Computed values

SnTeY in #129 was studied in r2SCAN+rVV10, where its C11 equals 120 GPa, its C12 equals 51.0 GPa, its C13 equals 31.5 GPa, its C33 equals 95.2 GPa, its C44 equals 26.4 GPa and its C66 equals 67.7 GPa.

An O vacancy in BClO7Tm4 in #14 (4e (0.08, 0.62, 0.59), under optimal growth conditions for forming this defect) was studied in r2SCAN with HSE06 band edges (remark: further charges may be stable), where its midgap formation energy equals 0.59 eV.

Within r2SCAN meta-GGA, Bi2CuO6Ti in #14 is found to have a DOS effective mass md* of the conduction band of 21 m0, an electron effective density of states (Nc) at 300 K of 2.4e+21 per cm³, an energy separation to the next conduction band of the same spin of 0.00 eV, a mh of 1.4 m0, a valence-band density-of-states effective mass of 1.4 m0 and a valence band effective density of states Nv at 300 K of 4e+19 per cm³.

Al2NiOTi3 in #227 was studied in r2SCAN meta-GGA, where its root-mean-square Fermi velocity equals 0.17 ×10⁶ m/s, its electron–phonon coupling-weighted log-average phonon energy ħω_log equals 28 meV, its root-mean-square phonon energy ħω_2 weighted by electron–phonon coupling equals 32 meV, its λ⟨ω²⟩ equals 410 meV², its energy below which phonons contribute 50% of the EPC constant λ equals 25 meV and its phonon cutoff energy equals 60 meV.

V3AlC in Cmcm was studied in r2SCAN meta-GGA, where its mean Bader atomic volume of vanadium equals 11.3 Å^3, its mean Bader atomic volume of aluminum equals 16.0 Å^3 and its mean Bader atomic volume of carbon equals 10.9 Å^3.

Within r2SCAN+rVV10, P63/mmc Os(10-11) on Pnma YScO3(110) (remark: this method failed a lab check: work of separation) is found to have an interfacial work of separation of 1.85 J m⁻².

Within r2SCAN meta-GGA, FePPt in #129 is found to have a volume-normalized absorption cross section of a small nanosphere in water (400–700 nm) of 13 μm²/μm³ and a volume-normalized absorption cross section of a small nanosphere in water (700–1350 nm) of 5.2 μm²/μm³.

Within r2SCAN meta-GGA, ThMn4Al8 in I4/mmm is found to have a Vzz at the Th nucleus of 10.8 ×10²¹ V/m², an asymmetry parameter of the electric field gradient at Th of 0.00, a magnitude of e²qQ/h at the Th site of 815 MHz, a position of the highest-frequency peak in the thorium NQR spectrum of 245 MHz, a Vzz at the Mn nucleus of -2.87 ×10²¹ V/m² and an asymmetry parameter of the electric field gradient at Mn of 0.62.

Ti3P-type La3Ge in P42/n was studied in r2SCAN meta-GGA, where its volume equals 32.3 A^3/atom.

H6IrMgTl in #149 was studied in r2SCAN meta-GGA, where its energy above the convex hull equals 27 meV per atom, its atomization energy per atom equals 3.00 eV/atom, its density equals 6.28 g/cm³ and its energy of formation including the spin-orbit interaction equals -0.207 eV/atom.

lanthanum(III) fluoride (LaF3) in #194 was studied in r2SCAN meta-GGA, where its n(La 5d) per atom summed over filled states equals 0.9, its centroid of the occupied La 5d PDOS (E_VBM = 0) equals -2.45 eV, its n(La 4f) per atom summed over filled states equals 0.2, its centroid of the occupied La 4f PDOS (E_VBM = 0) equals -1.63 eV, its n(F 2p) per atom summed over filled states equals 5.5 and its centroid of the occupied F 2p PDOS (E_VBM = 0) equals -1.59 eV.

P-type transport in O8SnZr3 in #215 was studied in r2SCAN + SOC, where its 900 K Seebeck coefficient when doped to 1e+18 carriers per cubic centimeter equals 905 μV K⁻¹, its 900 K Seebeck coefficient when doped to 1e+19 carriers per cubic centimeter equals 706 μV K⁻¹, its 900 K Seebeck coefficient when doped to 1e+20 carriers per cubic centimeter equals 508 μV K⁻¹ and its 900 K Seebeck coefficient when doped to 1e+21 carriers per cubic centimeter equals 308 μV K⁻¹.

Within r2SCAN meta-GGA, Al4RhScSn in #123 (biaxially strained by +0.5% in the (100) plane) is found to have a c of 6.858 Å, a density of 4.941 g/cm³, an average nearest-neighbor distance of 2.655 Å, a shortest center-to-vertex distance in the Sc coordination polyhedron of 2.992 Å, a longest center-to-vertex distance in the Sc coordination polyhedron of 3.029 Å and an ε⊥ (normal to the (100) plane) of -0.244 %.

B4Co11Er3 in #191 was studied in r2SCAN meta-GGA, where its formation energy from the elements equals -0.32 eV/atom.

Ag10Si4O13 in P-1 was studied in r2SCAN shifted to the HSE06 gap, where its calculated absorption threshold measured from the band-gap energy equals 0.57 eV, its photon energy at which the direct absorption coefficient reaches 10 μm⁻¹ equals 3.47 eV, its direct-transition absorption coefficient α(589 nm) equals 0.64 per μm and its ideal solar conversion efficiency of a 0.5 micron thick PV cell without phonon-assisted absorption equals 15.1 %.

Within r2SCAN+rVV10, Ba4Hf3S10 in #139 is found to have a shear modulus of elasticity of 39.1 GPa, a Young's modulus (Y) of 99.5 GPa, a Poisson's ratio of 0.27, a density of 5.35 g/cm³, a B of 72.5 GPa and an A^U of 0.49.

the Cu2GdLiP2(0001) surface in #164 was studied in RPBE, where its energy of hydrogen adsorption with the revised Perdew–Burke–Ernzerhof (RPBE) functional equals 0.30 eV, its energy of sulfur adsorption with the revised Perdew–Burke–Ernzerhof (RPBE) functional equals -0.36 eV and its RPBE adsorption energy of H relative to that of S equals 0.67 eV.

Within SCAN+rVV10, Ir2VZn in #123 is found to have a calculated VBM–CBM gap of 0.00 eV.

HfZrMo2 in Fm-3m (on the lattice of HfTaMo2) was studied in r2SCAN meta-GGA, where its average nearest-neighbor distance equals 2.822 Å and its average distance from the Zr site to its 8 nearest neighbors equals 2.822 Å.

Within r2SCAN with HSE06 band edges, a Sc vacancy in F8Sc2Sr in #12 (in the growth limit that most favours this defect) (remark: further charges may be stable) is found to have a formation energy (charge +2, Fermi level at VBM) of 3.31 eV, a formation energy (charge +1, Fermi level at VBM) of 4.42 eV, a formation energy (charge 0, Fermi level at VBM) of 5.89 eV, a formation energy (charge -1, Fermi level at VBM) of 7.40 eV, a formation energy (charge -2, Fermi level at VBM) of 8.13 eV and a formation energy (charge -3, Fermi level at VBM) of 11.51 eV.

Within r2SCAN+U+rVV10, Cl6FMnNa4 in #119 is found to have a conduction-band effective mass of 3.20 m0.

An O vacancy in F2NaO2V in #4 (site 2a: 0.22 0.04 0.56) was studied in r2SCAN with HSE06 band edges (remark: further charges may be stable), where its N_unpaired (q = +2) equals 0.00 and its N_unpaired (q = +1) equals 1.

Within r2SCAN+rVV10, As3Bi4Te in #6 is found to have a C46 of 13.5 GPa.

Br4Cl2Fr2Po in #139 was studied in r2SCAN+rVV10, where its energy separation ΔE to the next valence band equals 0.34 eV.